First-principles data

| Crystal | Symmetry | Functional | Result |
|---|---|---|---|
| Zr<sub>2</sub>GeSiO<sub>8</sub> | Cmmm | PBEsol | unit cell volume 256.9 Å³; number of atoms in the cell 24; volume per atom 10.70 Å³ |
| Ba<sub>3</sub>Mn<sub>3</sub>Hg<sub>2</sub>As<sub>3</sub> | P4/nmm | r2SCAN | cell volume V (Z = 2) 592.9 Å³ |
| MnPt<sub>2</sub>O<sub>6</sub> | P-31m | rev-vdW-DF2 | unit cell volume 103.2 Å³; number of formula units Z 1; volume per atom 11.46 Å³ |
| Sc<sub>3</sub>AlN<sub>4</sub> | Cmmm | PET-OMat-S (machine-learned potential) | cell volume V 173.3 Å³; number of formula units Z 2 |
| Nb<sub>5</sub>Ta<sub>4</sub>Co | P4/mmm | SevenNet-l3i5 (machine-learned potential) | cell volume 175.7 Å³; number of formula units Z 1; volume per atom 17.57 Å³ |
| Ti<sub>3</sub>CO | Imm2 | r2SCAN | volume of the unit cell (10 atoms) 116.7 Å³ |
| In<sub>3</sub>P<sub>2</sub>Sb | I-4m2 | PBEsol | unit cell volume (12 atoms) 339.0 Å³ |
| Cd<sub>4</sub>SnSe<sub>5</sub> | I4/mmm | HISS | cell volume V (20 atoms) 470.6 Å³; volume per atom 23.53 Å³ |
| K<sub>2</sub>UTiO<sub>6</sub> | Fm-3m | r2SCAN | cell volume V 537.6 Å³; number of formula units Z 4; volume per atom 13.44 Å³ |
| pyrochlore Lu<sub>2</sub>V<sub>2</sub>O<sub>7</sub> | - | MACE-MPA-0 (machine-learned potential) | unit-cell volume 991.7 Å³; number of formula units Z 8 |
| TaNb<sub>2</sub>Mo<sub>3</sub> | P2/m | PET-MAD-S 1.6 (machine-learned potential) | conventional cell volume (Z = 1) 100.8 Å³; volume per atom 16.79 Å³ |
| AgNiAsBr | R3m | PBE | cell volume V (hexagonal axes, 12 atoms) 243.1 Å³ |
| monoclinic Cu<sub>2</sub>SiS<sub>3</sub> | - | r2SCAN | volume of the unit cell (Z = 4) 418.1 Å³ |
| InBNP | P3m1 | r2SCAN | unit cell volume 55.55 Å³; number of formula units Z 1; volume per atom 13.89 Å³ |
| CaRh<sub>2</sub>Ge<sub>2</sub> | I4/mmm | LDA | volume of the unit cell 171.4 Å³; number of atoms in the cell 10 |
| Sc<sub>7</sub>InN<sub>8</sub> | Cmmm | LDA | conventional cell volume 354.9 Å³; number of atoms in the cell 32 |
| In<sub>2</sub>B<sub>2</sub>AsP<sub>3</sub> | P3m1 | PET-OMAD-S (machine-learned potential) | unit cell volume 138.2 Å³; number of formula units Z 1 |
| Zr<sub>9</sub>In<sub>4</sub>C<sub>6</sub> | R-3m | r2SCAN | conventional cell volume (hexagonal axes) 966.7 Å³; number of formula units Z 3 |
| Ra<sub>2</sub>ZnSO<sub>6</sub> | Fm-3m | r2SCAN | cell volume (40 atoms) 511.5 Å³ |
| IrNi<sub>3</sub>SiGe<sub>3</sub> | Pm | PBEsol | unit cell volume 107.4 Å³; number of atoms in the cell 8 |
| As<sub>2</sub>Se<sub>3</sub> | C2/m | LDA | cell volume V 443.9 Å³; number of atoms in the cell 20 |
| TiGeSe | P4/nmm | CHGNet 0.3.0 (machine-learned potential) | volume of the conventional unit cell (Z = 2) 103.4 Å³; volume per atom 17.23 Å³ |
| BaZn<sub>2</sub>Sb<sub>2</sub> | P-3m1 | PBEsol | volume of the conventional unit cell 140.2 Å³; number of formula units Z 1; volume per atom 28.04 Å³ |
| MgPb | R-3m | PBE | unit-cell volume (hexagonal axes) 161.3 Å³; number of atoms in the cell 6; volume per atom 26.89 Å³ |